Simulation summary

NaFeO2 (space group Pna21) | MS2 | unit cell volume 214.7 Å³ | number of atoms in the cell 16 | volume per atom 13.42 Å³
tetragonal SrFe2P2 (space group I4/mmm) | DFT (PBEsol) | cell volume (Z = 2) 158.6 Å³